First-principles data

crystal  space group  functional  remark  result
CaCl2  Fm-3m  DFT-PBE  -  unit-cell volume 307.5 Å³; number of formula units Z 4
Al2B4P5N  C222  MACE-MPA-0 (machine-learned potential)  -  cell volume V 313.2 Å³; number of atoms in the cell 24
BaGa2TiO6  R3  DFT (r2SCAN)  -  conventional cell volume (hexagonal axes) 1246 Å³; number of atoms in the cell 90; volume per atom 13.84 Å³
HgZnSe2  Pna21  DFT-PBEsol  -  unit cell volume 405.4 Å³; number of atoms in the cell 16
KNi2CoO6  Cmcm  r2SCAN+U  -  cell volume 512.8 Å³; number of atoms in the cell 40
ZnCl2  R-3m  r2SCAN+D3(BJ)-ATM  -  cell volume V (hexagonal axes) 191.2 Å³; number of formula units Z 3
LiAg2Al  Fm-3m  DFT (r2SCAN)  -  unit-cell volume (Z = 4) 248.3 Å³
Hf3Ta2Se10  C2/m  r2SCAN+D3(BJ)  -  cell volume V (Z = 2) 713.8 Å³
NaSr2LaS4  P2/m  DFT (r2SCAN)  -  conventional cell volume 211.5 Å³; number of atoms in the cell 8
GeO  P213  rMS-RPBEl  -  cell volume 121.7 Å³; number of formula units Z 4
CsCl-type NH4F  -  r2SCAN+rVV10  -  volume of the unit cell 34.02 Å³; number of atoms in the cell 6; volume per atom 5.670 Å³
SrPdPb3  I4mm  DFT-PBEsol  -  unit cell volume (10 atoms) 285.1 Å³
Ta3NbSn2O12  P1  PBEsol0+SOC  -  volume of the conventional unit cell 227.3 Å³; number of atoms in the cell 18
MgPtBi  F-43m  DFT (r2SCAN)  -  cell volume V (12 atoms) 270.1 Å³
Pb3CrO6  P21/m  r2SCAN+U  -  cell volume 342.6 Å³; number of atoms in the cell 20
Cs3Mo2Br9  R3m  DFT (r2SCAN)  -  unit cell volume (hexagonal axes) 1483 Å³; number of formula units Z 3
K4CePa3O12  Im-3m  DFT (r2SCAN)  -  unit cell volume (Z = 2) 662.8 Å³; volume per atom 16.57 Å³
Sb  P63/mmc  DFT (r2SCAN)  doubtful  cell volume 54.13 Å³; number of atoms in the cell 2
NaLiNb2O4  P-3m1  PET-MAD-S 1.6 (machine-learned potential)  -  cell volume V (8 atoms) 81.98 Å³
Ta2O5  Pmmn  DFT-PBE  -  volume of the conventional unit cell (14 atoms) 198.4 Å³
Cu2Sc2STe3  C2  hybrid DFT (HSE06)  -  cell volume V 376.0 Å³; number of atoms in the cell 16; volume per atom 23.50 Å³
GaAlP2  P-4m2  r2SCAN+rVV10  -  unit cell volume (4 atoms) 81.16 Å³; volume per atom 20.29 Å³
In2CrTeO8  Cmmm  DFT-PBEsol  -  unit cell volume 281.9 Å³; number of atoms in the cell 24
cubic CdS  F-43m  PET-MAD-S 1.6+D3(BJ) (machine-learned potential)  -  cell volume (8 atoms) 199.8 Å³
LiNbN2  Pnma  DFT (r2SCAN)  -  volume of the unit cell (16 atoms) 188.8 Å³
LiGeSbSe3  P1  r2SCAN+rVV10  -  cell volume V 140.3 Å³; number of atoms in the cell 6; volume per atom 23.39 Å³
BaTe3  P-421m  DFT-PBE  -  volume of the unit cell (8 atoms) 287.1 Å³
ZrPtS4  P2/m  PBE+D3(BJ)  -  conventional cell volume 118.1 Å³; number of formula units Z 1
NbPSe  Immm  DFT (r2SCAN)  -  volume of the unit cell 211.2 Å³; number of formula units Z 4; volume per atom 17.60 Å³
chalcopyrite CuAlS2  -  BEEF-vdW  -  unit cell volume (16 atoms) 305.3 Å³
Sc2TiSiO7  Cm  MACE-MPA-0 (machine-learned potential)  -  unit cell volume 278.4 Å³; number of atoms in the cell 22; volume per atom 12.65 Å³
TaRu5  P-62m  AM05  -  conventional cell volume 83.76 Å³; number of formula units Z 1